| compound | space group | case | functional | remark | result |
|---|---|---|---|---|---|
| Hf4Se7Te | P3m1 | -4.5% biaxial strain in the (0001) plane, other dimensions held | r²SCAN+D3(BJ) | - | N(E) within ~0.4 eV of EF 0.152 states/eV per atom; E_strain 49.35 meV/atom; mean in-plane stress σ∥ (positive = tensile) -7.266 GPa |
| triclinic Y₃PtGa₃ | P1̄ | zinc incorporated on the gallium sublattice (next to 1 Ga and 3 Pt), site fraction 1/12 | DFT (PBEsol) | - | N(E) within ~0.4 eV of EF 0.741 states/eV per atom |
| Nb6PdGa | P-3 | - | DFT (PBEsol) | - | N(E) within ~0.4 eV of EF 1.014 states/eV per atom; configurational energy (Pm3̄ ordering taken as zero) -21.51 meV/atom |
| orthorhombic Zr₃MoV₂Si₃ | Amm2 | - | rSCAN | - | N(E) within ~0.4 eV of EF 0.677 states/eV per atom; near-EF spin polarization 18.62 %; maximum atom-resolved spin moment 1.711 Bohr magnetons |
| tetragonal Sc₆CuAuIn₄ | I4/mmm | - | HSE06 hybrid DFT | - | N(E) within ~0.4 eV of EF 0.476 states/eV per atom |
| tetragonal HfV₂Mn₃ | P4/mmm | - | r2SCAN meta-GGA | doubtful | N(E) within ~0.4 eV of EF 0.664 states/eV per atom; near-EF spin polarization -8.20 %; highest Γ-point phonon frequency of the simulation cell 283.5 cm-1; maximum atom-resolved spin moment 3.112 Bohr magnetons |
| monoclinic RuRhNi₃ | Cm | - | r²SCAN+rVV10 | - | N(E) within ~0.4 eV of EF 1.395 states/eV per atom |
| monoclinic Cd₃Zn₃SeTe₅ | P2/m | at 6 GPa | HSE06 hybrid DFT | - | N(E) within ~0.4 eV of EF 0.240 states/eV per atom |